First-principles data

IrCdAgH6 (space group F-43m) / N12 / calculated minimum vertical band gap: 3.177 eV
CdBeSe2 (space group Pmc2_1) / PBEsol+D3 / calculated minimum vertical band gap: 1.419 eV
RbHS (space group R3m), at 3 GPa / r2SCAN / calculated minimum vertical band gap: 3.961 eV
Al5GaAs5Sb (space group P3m1) / HSE06 / calculated minimum vertical band gap: 0.949 eV / mh* (harmonic average over directions): 0.280 m0
O1-NiO2 (space group P-3m1), +1.5% [1-100] uniaxial strain, lateral dimensions fixed / HSE06+D3(BJ) / calculated minimum vertical band gap: 2.502 eV
ordered Ga0.125Al0.875Sb0.25As0.75 (space group Pm) / DD-r2SCANH / calculated minimum vertical band gap: 1.557 eV
alpha-CF4, +1.5% equibiaxial strain in (001) / GW (G0W0@r2SCAN) / calculated minimum vertical band gap: 14.65 eV
wurtzite BeO, +3.6% shear, axes [11-20] and [0001] / DD-RSH-CAM / calculated minimum vertical band gap: 11.59 eV [lab value: unstrained BeO (P63mc): band gap 10.6 eV]